Simulation summary

Rb2UOs3O12 (C2) by HSE06 → largest magnitude of the magnetisation integrated over one Os-centred atomic sphere 1.08 μ_B
Sn2Ba3As4 (#14) by r²SCAN+rVV10 → average Bader volume per Ba atom 29.2 Å3, average Bader volume per Sn atom 26.0 Å3, average Bader volume per As atom 38.9 Å3
(001) BiZr2Sc surface (#63), 8.5 Å thick layer by PBEsol → surface energy γ 1.48 J/m2
BaGeN2 (P4/nmm) by MS1 → V/N 15.6 Å^3/atom
C14H22CoN4O10 (#2) by r²SCAN+rVV10 shifted to the HSE06 gap → lowest photon energy with direct absorption coefficient α_dir ≥ 1 μm⁻¹ 5.11 eV, calculated optical absorption onset relative to E_g 0.69 eV, lowest photon energy with direct absorption coefficient α_dir ≥ 10 μm⁻¹ 6.75 eV, 589 nm absorption coefficient due to k-conserving transitions 0.00 per μm, ideal solar conversion efficiency of a 0.5 micron thick PV cell without phonon-assisted absorption 0.0 %
Ga2Cd3ZnSr2Si2 (#5) by r2SCAN → mean distance between the gallium site and the 5 closest atoms 2.663 angstrom
NiNb2S6 (#12) by r²SCAN+rVV10 → principal component of the electric field gradient at the nickel site -8.07 ×10²¹ V/m², asymmetry parameter of the electric field gradient at Ni 0.20, magnitude of the Ni quadrupole coupling constant 31.6 MHz, highest nuclear quadrupole resonance frequency of nickel 15.9 MHz, principal component of the electric field gradient at the niobium site -4.85 ×10²¹ V/m², asymmetry parameter of the electric field gradient at Nb 0.82
UPbLiS4 (#74) by r2SCAN → enthalpy of formation -1.28 eV/atom
Mg5AgO6 (#12) by r2SCAN → net magnetic moment μ 0.00 Bohr magnetons per atom
Pb6S5Te (P-3m1), neutral Pb vacancy (site 2 of 3), 36-atom cell by r2SCAN → mean outward NN displacement Δr around the defect 0.158 angstrom, largest atomic shift in the host crystal 0.167 angstrom
Sr2Ag4InSn3 (P-4m2) by r2SCAN → Sn 5s orbital occupancy per atom 1.6, band center ε_5s − E_F of occupied Sn states -7.35 eV, Sn 5p orbital occupancy per atom 3.4, band center ε_5p − E_F of occupied Sn states -2.30 eV
Ti2ScSr3O9 (#164) by r2SCAN → unscreened Drude plasma energy 1.71 eV, minimum Drude plasma frequency over polarization directions 1.61 eV, lowest plasmon excitation energy 1.00 eV, extent of the optically clear region above the plasmon energy 2.54 eV, opaque-surface solar absorptance α_sol 83 %, visible light transmittance of a 10 nm film 96 %
4H-silicon carbide, interstitial P (P_i) diffusion, charge state +3 by HSE06 → 2D migration barrier in the (0 0 1) plane 1.45 eV
MoVCrO7 (#2) by r²SCAN+U shifted to the HSE06 gap → lowest photon energy with direct absorption coefficient α_dir ≥ 1 μm⁻¹ 3.82 eV, calculated optical absorption onset relative to E_g 0.06 eV, lowest photon energy with direct absorption coefficient α_dir ≥ 10 μm⁻¹ 4.03 eV, 589 nm absorption coefficient due to k-conserving transitions 0.00 per μm, ideal solar conversion efficiency of a 0.5 micron thick PV cell without phonon-assisted absorption 0.2 %
ZnCu2O4 (#160) by r2SCAN → vibrational contribution to the free energy at 50 K 62 meV atom⁻¹, vibrational contribution to the free energy at 100 K 61 meV atom⁻¹, vibrational contribution to the free energy at 200 K 53 meV atom⁻¹, vibrational contribution to the free energy at 298 K 37 meV atom⁻¹, vibrational contribution to the free energy at 600 K -48 meV atom⁻¹, vibrational contribution to the free energy at 1000 K -217 meV atom⁻¹
FeAsP (#31) by r2SCAN → 11 component of the elastic stiffness tensor in Voigt notation 291 GPa, 12 component of the elastic stiffness tensor in Voigt notation 110 GPa, 13 component of the elastic stiffness tensor in Voigt notation 30.8 GPa, 22 component of the elastic stiffness tensor in Voigt notation 381 GPa, 23 component of the elastic stiffness tensor in Voigt notation 74.7 GPa, 33 component of the elastic stiffness tensor in Voigt notation 423 GPa
Ni4CaO8 (#166) by r²SCAN+U → coefficient of thermal expansion (CTE) in the a direction at 300 K 5.0 ppm/K, thermal expansion coefficient along the b axis at 300 K 5.0 ppm/K, lattice thermal expansion coefficient (1/c)(dc/dT) at 300 K 7.8 ppm/K
Ga5Zn2Ag2 (#2) by r2SCAN → Ga 4p orbital occupancy per atom 2.3, band center ε_4p − E_F of occupied Ga states -3.85 eV
KCdF2Br (P4/mmm) by rSCAN → calculated band gap E_g 3.19 eV
stannite ZnAg2SiS4 by PET-OMat-S (machine-learned potential) → bulk modulus K 61 GPa
IrFe4 (#166) by r²SCAN+rVV10 → density 11.14 g/cc, E_compound − E_competing phases 5 meV atom⁻¹, atomisation energy per atom 5.59 eV/atom, N(E_F) 0.36 per eV per atom
ThPo2Cl2 (#12) by r²SCAN+rVV10 → ⟨q_Bader⟩(Th) 2.24 e, ⟨q_Bader⟩(Po) -0.41 e, ⟨q_Bader⟩(Cl) -0.71 e
(001) perovskite VScO3 surface, 7.5 Å thick layer by PBEsol → net magnetic moment μ 0.40 Bohr magnetons per atom
In7PAs6 (#160), ε = +2% along [11-20], all other strain components zero by PBEsol → energy difference ΔE with respect to the unstrained lattice 3.320 meV atom⁻¹, uniaxial tensile stress (negative in compression) 1.892 GPa